Calculated properties

According to DFT-r2SCAN, CoFe4Te4 (space group Pmm2) has a volume of the conventional unit cell of 200.1 Å³, a number of atoms in the cell of 9 and a volume per atom of 22.23 Å³.